Simulation summary

Compound  Symmetry  Functional  Constant-volume heat capacity (Cv, 50 K) [J/(mol K)]  Constant-volume heat capacity (Cv, 100 K) [J/(mol K)]  Constant-volume heat capacity (Cv, 200 K) [J/(mol K)]  Constant-volume heat capacity (Cv, 298 K) [J/(mol K)]  Constant-volume heat capacity (Cv, 600 K) [J/(mol K)]  Constant-volume heat capacity (Cv, 1000 K) [J/(mol K)]
Li₃CeSb₂  P3̄m1, no. 164  r²SCAN  45.0  86.4  123.6  136.2  145.8  148.2